First-principles data

HSE06 hybrid DFT predicts that Cs₃KO₄STe [Pmc2₁, no. 26] has a net spin moment of 0.00 μ_B/atom.
derived from G0W0 from HSE06 gives BiF₆KTl [P31c, no. 159] a G0W0 correction to the HSE06 band gap of 2.00 eV.